First-principles data

r2SCAN+rVV10 with HSE06 band edges predicts that ZrSiS/1L TiS3 (remark: this method failed a lab check: a barrier's change between two contacts, against spectra) has an n-SBH of 0.324 eV and a p-SBH of 0.791 eV.

r2SCAN with HSE06 band edges predicts that a V3Pd contact to Si(110) (remark: this method failed its lab check) has an n-SBH of 0.45 eV and a p-SBH of 0.67 eV.

r2SCAN with HSE06 band edges predicts that a Lu contact to β-Ga2O3(010) (remark: this method failed its lab check) has an n-SBH of 0.31 eV and a p-SBH of 3.87 eV.

Experimentally, Hf on HfO2 has a Schottky barrier for electrons of 2.15 eV (passive film grown on the metal, in electrolyte, internal photoemission). r2SCAN+rVV10 with HSE06 band edges gives HfO2(110) [Pca21] with a Hf(10-11) [P63/mmc] overlayer (remark: this method failed a lab check: a barrier's change between two metals on one substrate) an n-SBH of 1.48 eV and a p-SBH of 4.56 eV.